Simulation summary

Ti<sub>2</sub>NiAl<sub>3</sub> (space group P3m1) was studied in MS-PBEl, where its unit cell volume equals 93.47 Å³, its number of atoms in the cell equals 6 and its volume per atom equals 15.58 Å³. Within LDA, GaAl2Sb2As (space group Imm2) is found to have a unit cell volume of 316.3 Å³, a number of atoms in the cell of 12 and a volume per atom of 26.36 Å³. Within TPSS, Cu<sub>3</sub>Sn (space group Pm-3m) is found to have a cell volume of 55.86 Å³, a number of formula units Z of 1 and a volume per atom of 13.97 Å³. ordered AgAl<sub>0.5</sub>Ga<sub>0.5</sub>Se<sub>2</sub> (space group I-4) was studied in PBEsol, where its unit cell volume equals 387.0 Å³ and its number of atoms in the cell equals 16. Pb<sub>2</sub>SbBr (space group P4/mmm) was studied in PET-MAD-S 1.6 (machine-learned potential), where its unit cell volume equals 133.0 Å³ and its number of atoms in the cell equals 4. ScNiB4 (space group I4/mmm) was studied in r2SCAN, where its unit cell volume (48 atoms) equals 448.8 Å³ and its volume per atom equals 9.350 Å³. ZrSiS (space group P4/nmm) was studied in r2SCAN+rVV10, where its volume of the conventional unit cell (Z = 2) equals 101.8 Å³ and its volume per atom equals 16.97 Å³. Within PBE, Li7CuO3(O2)4 (space group Cm) is found to have a unit cell volume (38 atoms) of 365.9 Å³ and a volume per atom of 9.630 Å³. BaSnSb<sub>2</sub>S<sub>6</sub> (space group C2/c) was studied in r2SCAN, where its cell volume V equals 1268 Å³ and its number of formula units Z equals 4. Within PET-OMat-S (machine-learned potential), NbRhZn (space group I4mm) is found to have a volume of the conventional unit cell (6 atoms) of 92.71 Å³. ordered BaTe<sub>0.25</sub>Se<sub>0.75</sub> (space group Pm-3m) was studied in PBEsol, where its volume of the unit cell (8 atoms) equals 297.9 Å³ and its volume per atom equals 37.24 Å³. BaAg<sub>2</sub>Zn<sub>4</sub> (space group I4/mmm) was studied in r2SCAN, where its cell volume V equals 270.8 Å³ and its number of formula units Z equals 2. KBaVO<sub>4</sub> (space group Pnma) was studied in r2SCAN, where its conventional cell volume equals 475.2 Å³ and its number of formula units Z equals 4. MnCr<sub>2</sub>VTe<sub>6</sub> (space group R3) was studied in r2SCAN+rVV10, where its cell volume V (hexagonal axes, 30 atoms) equals 762.0 Å³ and its volume per atom equals 25.40 Å³. Within r2SCAN+D3(BJ)-ATM+SOC, MoAl<sub>4</sub> (space group I4/m) is found to have a conventional cell volume (10 atoms) of 149.1 Å³. Within r2SCAN+rVV10, Fe<sub>2</sub>Si<sub>3</sub> (space group P4/mmm) is found to have a unit cell volume (Z = 1) of 56.70 Å³.